Calculated properties

rhombohedral Al3VO6 (#146), temperature: 300, grain: 20 by r2SCAN+U (remark: without scattering by spins) -> phonon thermal conductivity κph in the direction where it is highest, from the Boltzmann equation with r2SCAN+U at 300 K 17.23 W m⁻¹ K⁻¹, average κL at 300 K without isotope scattering (r2SCAN+U, phonon BTE) 17.18 W m⁻¹ K⁻¹, κph,a (300 K, r2SCAN+U BTE) 17.23 W m⁻¹ K⁻¹, lattice contribution to the thermal conductivity along b at 300 K (Peierls–Boltzmann equation, r2SCAN with a Hubbard U correction) 17.23 W m⁻¹ K⁻¹, lattice thermal conductivity along the c axis at 300 K (BTE, r2SCAN+U) 17.05 W m⁻¹ K⁻¹
trigonal Ni2MnCl6 (#164), temperature: 300 by r2SCAN+U+rVV10 (remark: without scattering by spins) -> phonon thermal conductivity κph in the direction where it is highest, from the Boltzmann equation with r2SCAN+U at 300 K 9.86 W m⁻¹ K⁻¹, average κL at 300 K without isotope scattering (r2SCAN+U, phonon BTE) 6.97 W m⁻¹ K⁻¹, κph,a (300 K, r2SCAN+U BTE) 9.86 W m⁻¹ K⁻¹, lattice contribution to the thermal conductivity along b at 300 K (Peierls–Boltzmann equation, r2SCAN with a Hubbard U correction) 9.86 W m⁻¹ K⁻¹, lattice thermal conductivity along the c axis at 300 K (BTE, r2SCAN+U) 0.79 W m⁻¹ K⁻¹